Computed values

Within r²SCAN, cubic palladium antimonide (#198) is found to have a conventional cell volume of 159.2 Å³ and a number of atoms in the cell of 8.
Within PBEsol, LuAl2 (P6/mmm) is found to have a conventional cell volume of 57.41 Å³ and a number of atoms in the cell of 3.